Computed values

We ran AMSET without the carriers' screening of phonons (r2SCAN's bands fitted to HSE06's, with spin-orbit coupling) on tetragonal Cd₅OS₄ in I-4m2 and found that its electron mobility at 900 K (AMSET) is 45 cm²/Vs, its maximum n-type power factor at 900 K (AMSET) is 3.4 μW/(cm K²), its n-type Seebeck coefficient S (10¹⁹ cm⁻³, 900 K, AMSET) is -221 μV/K, its peak dimensionless figure of merit for electron carriers at 900 K with an assumed phonon thermal conductivity κ_ph is 0.26, its AMSET electron mobility along the second-best axis at 900 K is 45 cm²/Vs and its polar optical phonon scattering rate of electrons in the pure crystal at 900 K is 176.1 per ps.